Simulation summary

BaSr2Ca4 (P3m1) / PET-MAD-S 1.6 (machine-learned potential) / cell volume V (7 atoms) 346.5 Å³ / volume per atom 49.51 Å³
Na4AgTl3 (P-4m2) / PET-OMAD-S (machine-learned potential) / cell volume V (Z = 1) 193.3 Å³
α-Sr2CrO4 / MACE-MPA-0 (machine-learned potential) / cell volume V (Z = 2) 189.1 Å³
Nb3S4Se2 (P3m1) / r2SCAN+D3(BJ) / cell volume V (Z = 1) 187.4 Å³
monoclinic ZnFeInO4 (No. 8) / r2SCAN+U / cell volume V 498.5 Å³ / number of formula units Z 6
trigonal BaScAu2Ga2 (No. 164) / BEEF-vdW / cell volume V (Z = 1) 143.9 Å³ / volume per atom 23.98 Å³
monoclinic AgSeBr4 (No. 15) / r2SCAN+rVV10 / cell volume V (24 atoms) 686.9 Å³
monoclinic ZnN2H4Se (No. 4) / DFT (r2SCAN) / cell volume V (16 atoms) 180.5 Å³
SrCa2PbO (P4/mmm) / DFT (PBEsol) / cell volume V 119.2 Å³ / number of formula units Z 1
monoclinic gallium(II) sulfide (No. 12) / PET-OMat-S+D3(BJ) (machine-learned potential) / cell volume V 517.3 Å³ / number of atoms in the cell 24
rhombohedral Ca2AsCl (No. 166) / r2SCAN+rVV10 / cell volume V (hexagonal axes, 12 atoms) 313.4 Å³
triclinic C7H7FO4 (No. 2) / HSE06+D3 / cell volume V 366.3 Å³ / number of atoms in the cell 38
hexagonal Ba5Ga3Al2Sn (No. 187) / DFT (r2SCAN) / cell volume V 359.1 Å³ / number of atoms in the cell 11
trigonal Ba3CeCr2O9 (No. 164) / DFT (r2SCAN) / cell volume V (15 atoms) 203.1 Å³
monoclinic WAlS4 (No. 12) / DFT (r2SCAN) / cell volume V 455.4 Å³ / number of atoms in the cell 24 / volume per atom 18.98 Å³
triclinic B4As4S7 (No. 2) / r2SCAN+D4 / cell volume V 605.7 Å³ / number of formula units Z 2